{"compound": "SiS2", "space_group": "P42/nmc, no. 137", "system": "in the unit cell of GeS2", "method": "HLE17", "calculated energy gap [eV]": 2.09}
{"compound": "Cu2CdP8", "space_group": "P21/c, no. 14", "method": "DFT-HSE06", "calculated energy gap [eV]": 1.28}